- SrTiF5 (strontium titanium fluoride) in C2/c: r2SCAN+U quadrupole coupling size (Ti) 22.8 MHz, highest NQR line (Ti) 4.86 MHz
- C14H15BrO4S in P-1: r2SCAN+rVV10 quadrupole coupling size (Br) 547 MHz, highest NQR line (Br) 274 MHz
- Cu5ZnGe (copper zinc germanide) in C2/c: r²SCAN quadrupole coupling size (Ge) 56.3 MHz, highest NQR line (Ge) 9.16 MHz
- Cs2GeI2Br2 in I4/mmm: r2SCAN+rVV10 quadrupole coupling size (Ge) 13.0 MHz, highest NQR line (Ge) 2.17 MHz, field gradient Vzz (I) 23.7 ×10²¹ V/m², field gradient's asymmetry (I) 0.00, quadrupole coupling size (I) 394 MHz, highest NQR line (I) 118 MHz
- BaBiAlO4 (barium bismuth aluminum oxide) in P2_1/m: r²SCAN quadrupole coupling size (Bi) 603 MHz, highest NQR line (Bi) 100 MHz, field gradient Vzz (Al) -1.53 ×10²¹ V/m², field gradient's asymmetry (Al) 0.02, quadrupole coupling size (Al) 5.43 MHz, highest NQR line (Al) 1.63 MHz
- CrNiRh6 in P4/mmm: r²SCAN quadrupole coupling size (Ni) 0.751 MHz, highest NQR line (Ni) 0.375 MHz
- C7H7ClN2S in P-1: r2SCAN+rVV10 quadrupole coupling size (Cl) 68.3 MHz, highest NQR line (Cl) 34.2 MHz
- LaMn2Al10 in Cmcm: r²SCAN quadrupole coupling size (Mn) 8.03 MHz, highest NQR line (Mn) 2.16 MHz
- intermetallic ScMg2Pd2Zn2 in C2/m: r²SCAN quadrupole coupling size (Mg) 0.307 MHz, highest NQR line (Mg) 0.088 MHz, field gradient Vzz (Pd) -4.81 ×10²¹ V/m², field gradient's asymmetry (Pd) 0.02, quadrupole coupling size (Pd) 76.8 MHz, highest NQR line (Pd) 23.0 MHz
- Ti2MnFePt2Ga2 in P-4m2: r²SCAN quadrupole coupling size (Ga) 5.10 MHz, highest NQR line (Ga) 2.57 MHz
- SrMg2GeSi in I4mm: r²SCAN quadrupole coupling size (Mg) 1.54 MHz, highest NQR line (Mg) 0.416 MHz, field gradient Vzz (Ge) 9.74 ×10²¹ V/m², field gradient's asymmetry (Ge) 0.00, quadrupole coupling size (Ge) 46.2 MHz, highest NQR line (Ge) 7.69 MHz
- SrLa2ZrO6 in R3: r²SCAN quadrupole coupling size (Zr) 13.5 MHz, highest NQR line (Zr) 4.05 MHz
- Au6Ga2Sb in C2/m: r²SCAN quadrupole coupling size (Sb) 239 MHz, highest NQR line (Sb) 71.8 MHz
- ZrTa2B4 (zirconium tantalum boride) in Immm: r²SCAN quadrupole coupling size (Ta) 789 MHz, highest NQR line (Ta) 167 MHz
- Rb2ThBr2Cl4 in I4/mmm: r2SCAN+rVV10 quadrupole coupling size (Th) 1045 MHz, highest NQR line (Th) 314 MHz, field gradient Vzz (Br) 0.99 ×10²¹ V/m², field gradient's asymmetry (Br) 0.00, quadrupole coupling size (Br) 7.35 MHz, highest NQR line (Br) 3.68 MHz
- Ca2Rh4ZnGe3 (calcium rhodium zinc germanide) in P-4m2: r²SCAN quadrupole coupling size (Zn) 3.03 MHz, highest NQR line (Zn) 0.908 MHz
- intermetallic CaZnGaAl2 in I4mm: r²SCAN quadrupole coupling size (Zn) 7.42 MHz, highest NQR line (Zn) 2.23 MHz, field gradient Vzz (Ga) -3.17 ×10²¹ V/m², field gradient's asymmetry (Ga) 0.00, quadrupole coupling size (Ga) 13.1 MHz, highest NQR line (Ga) 6.55 MHz
- RbNaCeBr6 (rubidium sodium cerium bromide) in P-31c: r2SCAN+rVV10 quadrupole coupling size (Na) 0.075 MHz, highest NQR line (Na) 0.038 MHz, field gradient Vzz (Ce) -1.71 ×10²¹ V/m², field gradient's asymmetry (Ce) 0.00, field gradient Vzz (Br) 8.56 ×10²¹ V/m², field gradient's asymmetry (Br) 0.27
- FeB-type EuCu: r²SCAN quadrupole coupling size (Cu) 19.2 MHz, highest NQR line (Cu) 11.0 MHz
- intermetallic MgPt4Ga2Al in R-3m: r²SCAN quadrupole coupling size (Ga) 31.1 MHz, highest NQR line (Ga) 15.5 MHz, field gradient Vzz (Al) -1.50 ×10²¹ V/m², field gradient's asymmetry (Al) 0.00, quadrupole coupling size (Al) 5.30 MHz, highest NQR line (Al) 1.59 MHz
- MnV(PO4)2F2 in P-1: r2SCAN+U quadrupole coupling size (V) 3.93 MHz, highest NQR line (V) 0.826 MHz, field gradient Vzz (P) -2.73 ×10²¹ V/m², field gradient's asymmetry (P) 0.71, field gradient Vzz (F) 9.39 ×10²¹ V/m², field gradient's asymmetry (F) 0.25
- CsKGeSeS2 in C2/m: r2SCAN+rVV10 quadrupole coupling size (K) 1.11 MHz, highest NQR line (K) 0.578 MHz, field gradient Vzz (Ge) -8.67 ×10²¹ V/m², field gradient's asymmetry (Ge) 0.85, quadrupole coupling size (Ge) 41.1 MHz, highest NQR line (Ge) 6.43 MHz
- SrNiPdGa2 in I-4m2: r²SCAN quadrupole coupling size (Ni) 5.10 MHz, highest NQR line (Ni) 2.55 MHz, field gradient Vzz (Pd) 5.07 ×10²¹ V/m², field gradient's asymmetry (Pd) 0.00, quadrupole coupling size (Pd) 81.0 MHz, highest NQR line (Pd) 24.3 MHz
- intermetallic SrAuIn in Pnma: r²SCAN quadrupole coupling size (In) 106 MHz, highest NQR line (In) 16.1 MHz